Computed values

At the r2SCAN level, Rb2YIO6 (space group R-3m) shows a formation energy per atom of -1.81 eV/atom.
According to r2SCAN+U, CoIrO₃ (cobalt iridium oxide) (space group P1̄) has a formation energy per atom of -1.00 eV/atom.